First-principles data

Compound & Symmetry & Method & Result & experiment \\
\hline
orthorhombic barium cerate & No. 62 & r²SCAN, quasi-harmonic to first order & r²SCAN linear thermal expansion coefficient α_c at 300 K 9.9 ppm/K & linear thermal expansion coefficient 11.2 10⁻⁶/K (298 to 1000 K) \\
Ba2Sn3Sb & Fmmm & DFT (r2SCAN) & λ_dip (reflectance) 630 nm; reflectance at the local minimum of the reflection spectrum 41 % & - \\
rhombohedral Ti-Ta-Co-Cu compound TiTaCo3Cu & No. 160 & DFT-LDA & density of states within about 0.2 eV of the Fermi energy 1.268 states/eV per atom & - \\
monoclinic TaPt2Se5Te & No. 8 & HSE06+D3(BJ) & computed band gap E_g 0.00 eV & - \\